{"compound": "R-3 CaSnF6(01-12) on Pmc21 ScAlN2(100) [wurtzite (11-20)]", "method": "r2SCAN+rVV10", "work of separation [J m⁻²]": 2.22, "minimum interfacial distance [Å]": 1.76, "interface dipole potential [eV]": 1.06}
{"compound": "hydrogen interstitial at the interface between In0.25Ga0.75N and the GaN(0001) substrate", "system": "2.85×10¹⁴/cm²", "method": "HSE06", "segregation energy from bulk GaN [eV]": -0.58, "segregation energy from bulk In0.25Ga0.75N [eV]": -0.04, "site-energy difference ΔE (In0.25Ga0.75N interior − GaN interior) [eV]": -0.54}
{"compound": "MnFeRuO6(10-12) slab", "space_group": "P312", "method": "r2SCAN+U", "remark": "may be polar", "surface energy γ [J m⁻²]": 1.05}
{"compound": "TiCuSb", "space_group": "I4/mmm", "system": "neutral Ti vacancy (V_Ti), 30-atom supercell, elemental reference states", "method": "PBEsol", "defect formation enthalpy ΔHf [eV]": 0.55}
{"compound": "Ca2CrN3", "space_group": "C2/c", "method": "r²SCAN", "bulk elastic modulus [GPa]": 99}
{"compound": "La3Cu", "space_group": "Pnma", "method": "r²SCAN", "a-axis lattice constant [Å]": 7.150, "b [Å]": 10.48, "c-axis length [Å]": 6.723, "theoretical density [g/cm³]": 6.332, "⟨dNN⟩ [Å]": 2.982, "separation of the closest pair of atoms [Å]": 2.971}
{"compound": "Li3Ca2TaO6", "space_group": "C2/m", "method": "r²SCAN", "average electron effective mass [m_e]": 1.80}
{"compound": "Ge2Si3C2", "space_group": "R3m", "system": "at a pressure of 2 GPa", "method": "SCAN+rVV10", "N(E) within ~0.4 eV of EF [states/eV per atom]": 0.133}